DFT results

Calculations on InAl3P4 (Pmm2) with r2SCAN yield a unit cell volume of 173.2 Å³ and a number of formula units Z of 1.